First-principles data

r²SCAN gives La7Sb (space group Fm-3m) an electronic density of states N(EF) with SO coupling of 0.97 per eV per atom. r²SCAN predicts that SrIrAl2 (space group R-3m) has an unsigned quadrupole coupling constant (QCC) of Al of 17.6 MHz and a maximum aluminum nuclear quadrupole resonance (NQR) frequency of 5.27 MHz.